When holes in KHSeO3 (space group P-1) is calculated with HSE06 with spin–orbit coupling, the thermoelectric power at 900 K and a carrier density of 1e+18 cm⁻³ is 788 μV/K, the thermoelectric power at 900 K and a carrier density of 1e+19 cm⁻³ is 589 μV/K, the thermoelectric power at 900 K and a carrier density of 1e+20 cm⁻³ is 390 μV/K and the thermoelectric power at 900 K and a carrier density of 1e+21 cm⁻³ is 189 μV/K. We ran r²SCAN with spin–orbit coupling on hole carriers in Nb₂BaO₄ (space group Pbcm, #57) (remark: The undoped crystal's own electrons and holes change the coefficient by 10 μV/K or more up to 10¹⁸ per cm³ at 900 K, and the second set's often at heavier doping and lower temperature too. Those values hang on the gap, and on giving electrons and holes the same relaxation time. r2SCAN usually makes a gap too narrow) and found that its thermoelectric power at 900 K and a carrier density of 1e+18 cm⁻³ is 447 μV/K, its thermoelectric power at 900 K and a carrier density of 1e+19 cm⁻³ is 379 μV/K, its thermoelectric power at 900 K and a carrier density of 1e+20 cm⁻³ is 196 μV/K and its thermoelectric power at 900 K and a carrier density of 1e+21 cm⁻³ is 80 μV/K. We ran r²SCAN with spin–orbit coupling on mobile electrons in Ta₃SnS₆ (space group P6₃/mcm, #193) (remark: The undoped crystal's own electrons and holes change the coefficient by 10 μV/K or more up to 10²¹ per cm³ at 300 K, up to 10²¹ at 600 K and up to 10²¹ at 900 K, and the second set's often at heavier doping and lower temperature too. Those values, of which some even have their sign reversed, hang on the overlap, and on giving electrons and holes the same relaxation time. r2SCAN can close a real gap. HSE06 gives these bands no gap) and found that its thermoelectric power at 900 K and a carrier density of 1e+18 cm⁻³ is 32 μV/K, its thermoelectric power at 900 K and a carrier density of 1e+19 cm⁻³ is 32 μV/K, its thermoelectric power at 900 K and a carrier density of 1e+20 cm⁻³ is 33 μV/K and its thermoelectric power at 900 K and a carrier density of 1e+21 cm⁻³ is 40 μV/K. When mobile electrons in BiLa₂O₅ (space group P2₁/c, #14) is calculated with r²SCAN with spin–orbit coupling (remark: The undoped crystal's own electrons and holes change the coefficient by 10 μV/K or more up to 10²⁰ per cm³ at 300 K, up to 10²⁰ at 600 K and up to 10²¹ at 900 K, and the second set's often at heavier doping and lower temperature too. Those values hang on the gap, and on giving electrons and holes the same relaxation time. r2SCAN usually makes a gap too narrow. HSE06 gives these bands a gap of 0.11 eV), the thermoelectric power at 900 K and a carrier density of 1e+18 cm⁻³ is -2 μV/K, the thermoelectric power at 900 K and a carrier density of 1e+19 cm⁻³ is -4 μV/K, the thermoelectric power at 900 K and a carrier density of 1e+20 cm⁻³ is -18 μV/K and the thermoelectric power at 900 K and a carrier density of 1e+21 cm⁻³ is -67 μV/K.